{"compound": "trigonal RbHfSe₂", "space_group": "P-3m1", "method": "r2SCAN+rVV10", "plasma frequency ωp along a [eV]": 4.13, "ħω_p,b [eV]": 4.13, "plasma frequency ωp along c [eV]": 1.64, "maximum directional plasma frequency ωp,max [eV]": 4.13}